{"compound": "monoclinic SiO2", "space_group": "C2/c", "method": "PET-OMAD-S (machine-learned potential)", "conventional cell volume [Å³]": 364.4, "number of atoms in the cell": 24}
{"compound": "half-Heusler ZrPdSn", "method": "r2SCAN", "conventional cell volume [Å³]": 257.4, "number of formula units Z": 4}
{"compound": "LaCuAl3", "space_group": "I4mm", "method": "r2SCAN", "conventional cell volume [Å³]": 196.0, "number of formula units Z": 2}
{"compound": "tetragonal Yb3GdCu8", "space_group": "P-4m2", "method": "MACE-MPA-0 (machine-learned potential)", "conventional cell volume [Å³]": 202.3, "number of atoms in the cell": 12, "volume per atom [Å³]": 16.86}
{"compound": "zinc-blende ZnSe", "method": "r2SCANh", "conventional cell volume [Å³]": 181.8, "number of formula units Z": 4}
{"compound": "CuBC4N4", "space_group": "P-43m", "method": "PET-OMat-S (machine-learned potential)", "conventional cell volume (10 atoms) [Å³]": 160.3, "volume per atom [Å³]": 16.03}
{"compound": "trigonal Y2HfAs3", "space_group": "P-3m1", "method": "PET-OMAD-S (machine-learned potential)", "conventional cell volume [Å³]": 131.5, "number of atoms in the cell": 6}
{"compound": "tetragonal Ni8Li3ZnGe4", "space_group": "I4/mmm", "method": "HSE06", "conventional cell volume [Å³]": 377.1, "number of atoms in the cell": 32, "volume per atom [Å³]": 11.79}
{"compound": "InGaSb2", "space_group": "Pmc21", "method": "r2SCAN", "conventional cell volume [Å³]": 255.2, "number of formula units Z": 2}
{"compound": "orthorhombic LaRhPd", "space_group": "Imma", "method": "r2SCAN", "conventional cell volume [Å³]": 230.3, "number of atoms in the cell": 12}
{"compound": "monoclinic NbPt2Se4Te2", "space_group": "C2/m", "method": "rVV10", "conventional cell volume (18 atoms) [Å³]": 451.2}
{"compound": "rhombohedral RaNbO3", "space_group": "R-3m", "method": "r2SCAN", "conventional cell volume (hexagonal axes, Z = 9) [Å³]": 692.1}
{"compound": "rhombohedral Al5P2AsSb2", "space_group": "R3m", "method": "MACE-MPA-0 (machine-learned potential)", "conventional cell volume (hexagonal axes) [Å³]": 735.1, "number of atoms in the cell": 30}
{"compound": "rhombohedral Lu2CTe", "space_group": "R-3m", "method": "r2SCAN", "conventional cell volume (hexagonal axes, 12 atoms) [Å³]": 248.6}
{"compound": "monoclinic Ba4PtAu", "space_group": "C2/m", "method": "MACE-MPA-0 (machine-learned potential)", "conventional cell volume [Å³]": 592.1, "number of atoms in the cell": 12}
{"compound": "TmPt3", "space_group": "Pm-3m", "method": "SevenNet-l3i5 (machine-learned potential)", "conventional cell volume [Å³]": 68.59, "number of atoms in the cell": 4}